First-principles data

| Compound | Space group | Functional | Result |
|---|---|---|---|
| KSrH3 | P4/nmm | DFT (PBE) | density 2.38 g/cm³; energy above competing phases 50 meV/atom; cohesive energy 2.21 eV/atom |
| BeB2C2 | Pmc21 | r2SCAN meta-GGA | density 2.29 g/cm³; cohesive energy 6.42 eV/atom |